Q: What does r2SCAN+rVV10 give for orthorhombic strontium bismuth tantalum oxide (SrBi₂Ta₂O₉) (Cmc2₁, no. 36)?
A: The calculated non-polar reference's band gap is 2.28 eV.